DFT results

Hole carriers in CsHSeO<sub>4</sub> (No. 14) was studied in r2SCAN with spin–orbit coupling (remark: The holes are so heavy that they may hop rather than move in bands, which the calculation assumes), where its thermopower at 600 K for a doping level of 1e+18 cm⁻³ equals 833 μV/K, its thermopower at 600 K for a doping level of 1e+19 cm⁻³ equals 634 μV/K, its thermopower at 600 K for a doping level of 1e+20 cm⁻³ equals 436 μV/K and its thermopower at 600 K for a doping level of 1e+21 cm⁻³ equals 237 μV/K.

Hole carriers in Sr<sub>4</sub>Sn<sub>4</sub>O<sub>11</sub> (No. 1) was studied in HSE06 with spin–orbit coupling, where its thermopower at 600 K for a doping level of 1e+18 cm⁻³ equals 604 μV/K, its thermopower at 600 K for a doping level of 1e+19 cm⁻³ equals 406 μV/K, its thermopower at 600 K for a doping level of 1e+20 cm⁻³ equals 210 μV/K and its thermopower at 600 K for a doping level of 1e+21 cm⁻³ equals 47 μV/K.

N-type conduction in Mg<sub>2</sub>Ge<sub>3</sub>O<sub>8</sub> (No. 12) was studied in HSE06 with spin–orbit coupling, where its thermopower at 600 K for a doping level of 1e+18 cm⁻³ equals -448 μV/K, its thermopower at 600 K for a doping level of 1e+19 cm⁻³ equals -254 μV/K and its thermopower at 600 K for a doping level of 1e+20 cm⁻³ equals -94 μV/K.

N-type conduction in RbCa<sub>2</sub>Nb<sub>3</sub>O<sub>10</sub> (No. 123) was studied in r2SCAN with spin–orbit coupling, where its thermopower at 600 K for a doping level of 1e+18 cm⁻³ equals -544 μV/K, its thermopower at 600 K for a doping level of 1e+19 cm⁻³ equals -348 μV/K, its thermopower at 600 K for a doping level of 1e+20 cm⁻³ equals -173 μV/K and its thermopower at 600 K for a doping level of 1e+21 cm⁻³ equals -43 μV/K.

Holes in Ag2BiScS4 (P2/m) was studied in HSE06 with spin–orbit coupling, where its thermopower at 600 K for a doping level of 1e+18 cm⁻³ equals 532 μV/K, its thermopower at 600 K for a doping level of 1e+19 cm⁻³ equals 343 μV/K, its thermopower at 600 K for a doping level of 1e+20 cm⁻³ equals 202 μV/K and its thermopower at 600 K for a doping level of 1e+21 cm⁻³ equals 85 μV/K.

Electrons in K2TiO3 (Cmcm) was studied in r2SCAN with spin–orbit coupling, where its thermopower at 600 K for a doping level of 1e+18 cm⁻³ equals -714 μV/K, its thermopower at 600 K for a doping level of 1e+19 cm⁻³ equals -516 μV/K, its thermopower at 600 K for a doping level of 1e+20 cm⁻³ equals -320 μV/K and its thermopower at 600 K for a doping level of 1e+21 cm⁻³ equals -140 μV/K.

Hole carriers in Cd<sub>2</sub>OSe (No. 122) was studied in r2SCAN with spin–orbit coupling (remark: The undoped crystal's own electrons and holes change the coefficient by 10 μV/K or more up to 10¹⁸ per cm³ at 300 K, up to 10¹⁹ at 600 K and up to 10²⁰ at 900 K, and the second set's often at heavier doping and lower temperature too. Those values, of which some even have their sign reversed, hang on the gap, and on giving electrons and holes the same relaxation time. r2SCAN usually makes a gap too narrow. HSE06 gives these bands a gap of 0.81 eV), where its thermopower at 600 K for a doping level of 1e+18 cm⁻³ equals -176 μV/K, its thermopower at 600 K for a doping level of 1e+19 cm⁻³ equals 257 μV/K, its thermopower at 600 K for a doping level of 1e+20 cm⁻³ equals 286 μV/K and its thermopower at 600 K for a doping level of 1e+21 cm⁻³ equals 136 μV/K.

Hole carriers in Ge<sub>7</sub>Si<sub>9</sub> (No. 6) was studied in HSE06 with spin–orbit coupling, where its thermopower at 600 K for a doping level of 1e+18 cm⁻³ equals 544 μV/K, its thermopower at 600 K for a doping level of 1e+19 cm⁻³ equals 349 μV/K, its thermopower at 600 K for a doping level of 1e+20 cm⁻³ equals 174 μV/K and its thermopower at 600 K for a doping level of 1e+21 cm⁻³ equals 56 μV/K.

Within r2SCAN with spin–orbit coupling, n-type conduction in rock salt HfC (remark: The undoped crystal's own electrons and holes change the coefficient by 10 μV/K or more up to 10²¹ per cm³ at 300 K, up to 10²¹ at 600 K and up to 10²¹ at 900 K, and the second set's often at heavier doping and lower temperature too. Those values hang on the overlap, and on giving electrons and holes the same relaxation time. r2SCAN can close a real gap. HSE06 gives these bands no gap) is found to have a thermopower at 600 K for a doping level of 1e+18 cm⁻³ of -19 μV/K, a thermopower at 600 K for a doping level of 1e+19 cm⁻³ of -19 μV/K, a thermopower at 600 K for a doping level of 1e+20 cm⁻³ of -19 μV/K and a thermopower at 600 K for a doping level of 1e+21 cm⁻³ of -20 μV/K.

Hole carriers in Ta<sub>2</sub>FePtSn<sub>2</sub> (No. 122) was studied in r2SCAN with spin–orbit coupling (remark: The undoped crystal's own electrons and holes change the coefficient by 10 μV/K or more up to 10¹⁹ per cm³ at 900 K, and the second set's often at heavier doping and lower temperature too. Those values hang on the gap, and on giving electrons and holes the same relaxation time. HSE06 gives these bands a gap of 1.33 eV), where its thermopower at 600 K for a doping level of 1e+18 cm⁻³ equals 757 μV/K, its thermopower at 600 K for a doping level of 1e+19 cm⁻³ equals 562 μV/K, its thermopower at 600 K for a doping level of 1e+20 cm⁻³ equals 364 μV/K and its thermopower at 600 K for a doping level of 1e+21 cm⁻³ equals 178 μV/K.

Within HSE06 with spin–orbit coupling, n-type conduction in BaSrTi<sub>2</sub>O<sub>6</sub> (No. 107) is found to have a thermopower at 600 K for a doping level of 1e+18 cm⁻³ of -608 μV/K, a thermopower at 600 K for a doping level of 1e+19 cm⁻³ of -411 μV/K, a thermopower at 600 K for a doping level of 1e+20 cm⁻³ of -222 μV/K and a thermopower at 600 K for a doping level of 1e+21 cm⁻³ of -84 μV/K.

Hole carriers in BaTe<sub>2</sub> (No. 140) was studied in r2SCAN with spin–orbit coupling (remark: The undoped crystal's own electrons and holes change the coefficient by 10 μV/K or more up to 10¹⁸ per cm³ at 600 K and up to 10¹⁹ at 900 K, and the second set's often at heavier doping and lower temperature too. Those values hang on the gap, and on giving electrons and holes the same relaxation time. r2SCAN usually makes a gap too narrow. HSE06 gives these bands a gap of 1.06 eV), where its thermopower at 600 K for a doping level of 1e+18 cm⁻³ equals 500 μV/K, its thermopower at 600 K for a doping level of 1e+19 cm⁻³ equals 317 μV/K, its thermopower at 600 K for a doping level of 1e+20 cm⁻³ equals 143 μV/K and its thermopower at 600 K for a doping level of 1e+21 cm⁻³ equals 48 μV/K.